{"formula": "Li2PbGeCl6", "sg": "R3", "xc": "HSE06", "computed band gap [eV]": 4.76}
{"formula": "tetragonal Co2 Lu2 O7", "sg": "I4_1/a, No. 88", "xc": "r2SCAN+U", "computed band gap [eV]": 1.05}
{"formula": "CsPdNpTe3", "sg": "P21/m", "xc": "HSE06", "computed band gap [eV]": 0.00}
{"formula": "A-type yttrium(III) oxide", "case": "+2.4% biaxial strain parallel to (0001), zero out-of-plane strain", "xc": "DD-r2SCANH", "computed band gap [eV]": 6.59, "measured": "unstrained Y2O3 (Ia-3): band gap = 5.6 eV (approximate value)"}